Calculated properties

Ni3IrZn4 (P4/mmm) by DFT (r2SCAN) => r2SCAN electron-phonon resistivity at 300 K in the lowest-resistivity direction 8.72 μΩ cm, ratio of the largest to the smallest principal resistivity calculated with r2SCAN 1.30, phonon-limited resistivity at 77 K from the Ziman formula (r2SCAN) 1.70 μΩ cm, phonon-limited temperature coefficient of resistivity α (r2SCAN, 300 K) 0.354 % per K, Drude transport lifetime τtr at T = 300 K 22.0 fs, plasma energy ħω_p (r2SCAN) 4.85 eV
hexagonal gallium nitride, complex of a Ga vacancy and a C substitutional on Ga by hybrid DFT (HSE06) => charge-state transition level (-1/-2) referenced to the VBM 1.97 eV, charge-state transition level (-1/-2) under the CBM 1.22 eV
Cu2In2Te3S (C2), (001) surface, ending in half a plane of Te over Cu, from the bulk band edges by r²SCAN+rVV10 => conduction band minimum below the vacuum level 4.62 eV
LiSbTe2 (R-3m) by DFT (PBEsol) (remark: without LO-TO splitting) => highest Γ-point phonon frequency 219 cm-1
MgAuZn (Imma) by DFT (PBEsol) => DOS near EF (about ±0.2 eV) 0.252 states/eV per atom, direction-averaged Drude plasma frequency 6.348 eV, directionally averaged resistivity–mean free path product 12.97 10⁻¹⁶ Ω m²
half-Heusler YAuPb, negative charge carriers (e⁻) by r²SCAN with spin–orbit coupling (remark: The undoped crystal's own electrons and holes change the coefficient by 10 μV/K or more up to 10²⁰ per cm³ at 300 K, up to 10²⁰ at 600 K and up to 10²⁰ at 900 K, and the second set's often at heavier doping and lower temperature too. Those values hang on the overlap, and on giving electrons and holes the same relaxation time. r2SCAN can close a real gap. HSE06 gives these bands no gap) => Seebeck coefficient at 300 K and a carrier concentration of 1e+18 cm⁻³ -28 uV/K, Seebeck coefficient at 300 K and a carrier concentration of 1e+19 cm⁻³ -33 uV/K, Seebeck coefficient at 300 K and a carrier concentration of 1e+20 cm⁻³ -64 uV/K, Seebeck coefficient at 300 K and a carrier concentration of 1e+21 cm⁻³ -41 uV/K
C13H9NO3 (P-1) by r²SCAN+rVV10 => energy separation between the two highest valence bands 0.34 eV
LaAu4 (I4/mmm) by TM => calculated band gap 0.00 eV
HfIrSb (P-42m) by DFT (r2SCAN) => DOS near EF (about ±0.4 eV) 0.246 states/eV per atom, energy difference ΔE with respect to the F-43m ordered configuration 282.1 meV per atom
Ba4LaPt3O12 (C2/m) by DFT (r2SCAN) => ρλ product along the least favorable axis 193 ×10⁻¹⁶ Ω m², spin polarization P of the electric current -89 %
IrF3 (0001) on a Si (111) substrate by r²SCAN+rVV10 with HSE06 band edges => VBO (IrF3 − Si) -0.936 eV, CBO (IrF3 − Si) 1.18 eV
K2TiPoO6 (Fm-3m) by PET-MAD-S 1.6 (machine-learned potential) => B0 153 GPa